DFT results

La4CuZn (P4/mmm, #123); r2SCAN meta-GGA; modulus of rigidity (G) 21.5 GPa; E 53.9 GPa; Poisson's ratio 0.25; mass density 6.41 g cm⁻³; bulk modulus of elasticity 36.0 GPa; universal anisotropy 0.27
Pb4SeBr6 (Imm2); HSE06 hybrid DFT; electronic dielectric constant 5.98; optical refractive index 2.45; double refraction 0.112; reflectance in the transparent region below the gap 0.176; electronic polarizability volume 50.2 Å³ per formula unit
SrYF5 (C2/c, #15); r2SCAN meta-GGA; strongest IR peak position 211 1/cm; intensity of the strongest IR band 306 km/mol; summed IR intensity ΣI_IR 1866 km/mol; highest polar LO phonon frequency 512 1/cm
C16H14BrNO2 (P21, #4); r²SCAN+rVV10; mean atomic volume 10.1 Å^3/atom
Lu3In (P63/mmc, #194); r2SCAN meta-GGA; bulk modulus B 58 GPa
Ag9Cu3Sn4 (Pm, #6); OFR2 (remark: doubtful: the k-mesh, or the interpolation on it, may be too coarse); density of states within about 0.4 eV of the Fermi energy 0.292 states/eV per atom
SrCuTaS4 (P21/m); HSE06 hybrid DFT; calculated min. direct gap 2.99 eV; calculated band gap with SOC 2.92 eV; calculated spin-orbit-corrected direct band-gap energy 2.98 eV
BaIn2Sn2As2 (R-3m, #166); r²SCAN+rVV10; magnetic moment per atom 0.00 μB/atom